Computed values

compound; space group; method; K_0 [GPa]; experimental value
rock salt KCl; Fm-3m; HSEsol; 19; bulk modulus = 17.35 GPa (NaCl structure, ultrasonic)